DFT results

[LDA] InAgO (indium silver oxide) (Cmme): unit-cell volume = 205.7 Å³, number of formula units Z = 4, volume per atom = 17.15 Å³
[HSE06] HfAsSe (Immm): unit-cell volume (Z = 4) = 240.6 Å³, volume per atom = 20.05 Å³
[PET-MAD-S 1.6 (machine-learned potential)] Li5NaCl6 (C2/m): unit-cell volume (24 atoms) = 423.9 Å³
[r2SCAN] Ca₂CuGe₂As (R3m): unit-cell volume (hexagonal axes, 18 atoms) = 392.8 Å³, volume per atom = 21.82 Å³
[r2SCAN] Ti₂VSe₄ (titanium vanadium selenide) (C2/m): unit-cell volume (Z = 2) = 279.7 Å³
[MS-PBEl] Ru₃As (ruthenium arsenide) (Pm3̄n): unit-cell volume (8 atoms) = 113.1 Å³
[MACE-MPA-0 (machine-learned potential)] Fe-Co-Ni compound Fe₃Co₂Ni (Cmmm): unit-cell volume (12 atoms) = 140.2 Å³, volume per atom = 11.68 Å³
[PBEsol] W₂B₃ (tungsten boride) (Cmcm): unit-cell volume = 186.2 Å³, number of formula units Z = 4
[PET-OMAD-S+D3(BJ) (machine-learned potential)] Hg2Cd2Se3Te (Pm): unit-cell volume = 231.2 Å³, number of formula units Z = 1
[SevenNet-0 (machine-learned potential)] Mg₃ZnN (magnesium zinc nitride) (Pm3̄m): unit-cell volume = 82.05 Å³, number of atoms in the cell = 5
[PBEsol] cubic HfO₂ (Fm3̄m): unit-cell volume = 128.5 Å³, number of formula units Z = 4
[vdW-DF2] Ta-Au compound TaAu₃ (Pmmn): unit-cell volume = 156.1 Å³, number of atoms in the cell = 8